First-principles data

r2SCAN+rVV10 run on AuAlSe₂(101) (space group P4₂/m), Se-terminated, with AlSe beneath finished: outward displacement of the outermost Se atoms relative to the slab centre = 0.33 Å